Calculated properties

| Crystal | Space group | System | Method | Result |
|---|---|---|---|---|
| ZnInAlTe₃Se | P1, no. 1 | electrons as charge carriers | r2SCAN + SOC | peak τ-scaled power factor σS²/τ at 300 K under the constraint abs(S) ≥ 100 μV K⁻¹ 6.8 ×10¹⁰ W/(m K² s) |
| Zn₂SnS₄ | I4̄2m, no. 121 | p-type transport | r2SCAN + SOC | (S²σ/τ)_max at T = 300 K 21 ×10¹⁰ W/(m K² s); (S²σ/τ)_max at T = 600 K 56 ×10¹⁰ W/(m K² s); (S²σ/τ)_max at T = 900 K 80 ×10¹⁰ W/(m K² s) |
| MgTiTeO₆ | P3̄1c, no. 163 | electrons as charge carriers | HSE06 + SOC | (S²σ/τ)_max at T = 300 K 5.6 ×10¹⁰ W/(m K² s); (S²σ/τ)_max at T = 600 K 16 ×10¹⁰ W/(m K² s); (S²σ/τ)_max at T = 900 K 21 ×10¹⁰ W/(m K² s) |
| InSnTe | R3̄m, no. 166 | electrons as charge carriers | HSE06 + SOC | peak τ-scaled power factor σS²/τ at 300 K under the constraint abs(S) ≥ 100 μV K⁻¹ 0.82 ×10¹⁰ W/(m K² s) |